{"compound": "B2PAs", "space_group": "I-42d", "system": "-3% uniaxial strain along [110]", "method": "DFT (r2SCAN)", "average lateral strain [%]": 0.344}
{"compound": "Sb2Ga2SSe5", "space_group": "P-3m1", "system": "+1% uniaxial strain along [11-20]", "method": "r2SCAN+D3(BJ)", "average lateral strain [%]": -0.278}
{"compound": "SiC", "space_group": "P3m1", "system": "+1.5% uniaxial strain along [11-20]", "method": "hybrid DFT (HSE06)", "average lateral strain [%]": -0.221}
{"compound": "AgCu5", "space_group": "P4/mmm", "system": "+1.5% uniaxial strain along [110]", "method": "DFT (r2SCAN)", "average lateral strain [%]": -0.634}
{"compound": "ScZnAlO4", "space_group": "R3m", "system": "-1.2% uniaxial strain along [0001]", "method": "DFT (r2SCAN)", "average lateral strain [%]": 0.385}
{"compound": "ReB2-type RuB2", "system": "+2% uniaxial strain along [0001]", "method": "DFT (r2SCAN)", "average lateral strain [%]": -0.484}
{"compound": "Pt2RhRu5", "space_group": "P3m1", "system": "+2.25% uniaxial strain along [11-20]", "method": "DFT (r2SCAN)", "average lateral strain [%]": -0.637}
{"compound": "GaBP2", "space_group": "P3m1", "system": "+1% uniaxial strain along [1-100]", "method": "DFT (r2SCAN)", "average lateral strain [%]": -0.148}
{"compound": "Al2CuCo", "space_group": "I4/mmm", "system": "+2% uniaxial strain along [110]", "method": "DFT (r2SCAN)", "average lateral strain [%]": -0.755}